At the r²SCAN level, ZrWCoSi2 in No. 119 (remark: another spin order may be lower) shows a net magnetic moment of 2.03 μB per formula unit.

According to r2SCANh, thiospinel MgCr2S4 has a magnetic moment of 6.00 μB per formula unit.

At the r2SCAN+U level, Ti2GeTc3O12 in No. 109 shows a total magnetic moment of 0.00 μB/formula unit.

At the r2SCAN+rVV10 level, K2NaY5Bi4Se2 in No. 166 shows a magnetic moment per formula unit of 0.00 μB.

At the r2SCAN+U level, γ-LiFeO2 shows a magnetic moment per formula unit of 0.00 μB.

At the HSEsol level, B1 GdN shows a total spin moment per formula unit of 7.0 μB.

At the r2SCAN+U level, NaHf2VF11 in C2/m shows a magnetic moment of 0.00 μB/formula unit.

According to B3LYP, 211 MAX phase Ti2AlC has a magnetic moment of 0.23 μB per formula unit.

According to r2SCAN+rVV10, Li4CaSb2 in No. 166 has a net magnetisation of 0.00 μB per formula unit.

At the GGA-PBEsol level, Mn2MoGe in No. 225 shows a magnetic moment per formula unit of 0.00 μB.

At the r²SCAN level, Ba2Zr3S8 in No. 12 shows a net moment of 0.00 μB/formula unit.

At the GGA-PBEsol level, RuNi2Cd in Fm-3m (remark: another spin order may be lower) shows a total magnetic moment per formula unit of 2.11 μB.

At the HSE03 level, La4CoPdN4 in No. 65 (remark: another spin order may be lower) shows a magnetic moment per formula unit of 1.85 μB.

According to revPBE, Ba2MnTaO6 in No. 123 (remark: another spin order may be lower) has a net magnetic moment of 4.00 μB per formula unit.

According to HSE06+D3(BJ), NbWV2S5Te3 in Pm (remark: doubtful: the run may have ended in a false, metastable or unconverged electronic or spin state; another spin order may be lower) has a total magnetic moment of 1.94 μB/formula unit.

At the r2SCAN+rVV10 level, Bi2CoAlO6 in No. 146 shows a net magnetisation of 0.00 μB per formula unit.

According to r²SCAN, Na2Ca2N in P-3m1 has a net magnetic moment per f.u. of 0.00 μ_B.

At the r²SCAN level, KCrMnO4 in No. 62 (remark: another spin order may be lower) shows a total magnetic moment of 6.00 μB/formula unit.

According to RS-DDH, LiFeF6 in R-3 (remark: other calculations of this phase find no net moment) has a magnetic moment of 3.00 μB/formula unit.

At the r²SCAN level, CaRhAl4 in Pmma shows a net moment of 0.00 μB/formula unit.

According to r²SCAN, EuIr3Ge7 in No. 167 has a total magnetic moment of 0.00 μB per formula unit.

According to r²SCAN, AgPdAuO4 in No. 26 has a magnetic moment of 0.00 μB per formula unit.

At the r²SCAN level, MgTiO(PO4)F in No. 19 shows a net moment per formula unit of 0.00 μB.

According to r2SCAN+rVV10, CuInGeSe4 in No. 82 has a total magnetic moment of 0.00 μB per formula unit.

According to GGA-PBE, LaZn4 in No. 139 has a total spin moment of 0.00 μB per formula unit.

According to r²SCAN, AgBr in No. 63 has a total spin moment of 0.00 μB/formula unit.

According to r²SCAN, NaBa4SiS4 in No. 82 has a total magnetic moment per formula unit of 0.00 μB.

According to GGA-PBEsol, CrPt in No. 123 (remark: not the ground state; doubtful) has a total spin moment of 0.85 μB/formula unit.

According to r²SCAN, Zn2SnGeAs4 in I-4 has a net magnetisation of 0.00 μB per formula unit.

At the r²SCAN level, Ta9Mo2Tc9 in No. 47 shows a net magnetic moment of 0.00 μB/formula unit.

According to r²SCAN, Co47PdGa16 in No. 42 has a magnetic moment per formula unit of 76.66 μB.

According to GGA-PBEsol, TiIn in No. 221 (remark: doubtful) has a total spin moment of 0.00 μB per formula unit.